monoclinic VCrMn4Co6B6 (Pm), (10-2) face by r2SCAN → surface energy 3.15 J/m2
rhombohedral Rh3Bi2 (R-3m), (01-18) face by r2SCAN → surface energy 1.01 J/m2
cubic ZrNi4In (F-43m), (100) face by r2SCAN → surface energy 1.92 J/m2
monoclinic PbGe7O16 (P2), (101) face by r2SCAN (remark: may be polar) → surface energy 0.94 J/m2